Simulation summary

* NaLi2Sb (Fm-3m, no. 225): r2SCAN nearest neighbours (Li–Sb) 2.95 Å, nearest neighbours (Na–Li) 2.95 Å